Computed values

formula; space group; method; result
Zr₈Fe₃Ni intermetallic; P422, no. 89; mBEEF; "volume of the conventional unit cell (Z = 1) 220.2 Å³; volume per atom 18.35 Å³"
Zn₅S₃SeTe; Imm2, no. 44; vdW-DF-cx; "volume of the conventional unit cell 446.0 Å³; number of formula units Z 2"
titanium technetium oxide (TiTcO₄); P4̄2₁m, no. 113; DFT-r2SCAN; "volume of the conventional unit cell 129.0 Å³; number of formula units Z 2"
U₂ScB₆C₃; P6/mmm, no. 191; DFT-r2SCAN; volume of the conventional unit cell (12 atoms) 126.6 Å³